Simulation summary

monoclinic CaSi2O5 / revPBE+D3 / elastic constant C33 357 GPa / elastic constant C44 21.9 GPa / elastic constant C66 89.0 GPa
orthorhombic C5H5BF4KNO (space group Pbcm, No. 57) / r2SCAN+rVV10 / vibrational free energy (50 K) 165 meV/atom / vibrational free energy (100 K) 163 meV/atom / vibrational free energy (200 K) 154 meV/atom / vibrational free energy (298 K) 141 meV/atom / vibrational free energy (600 K) 75 meV/atom / vibrational free energy (1000 K) -54 meV/atom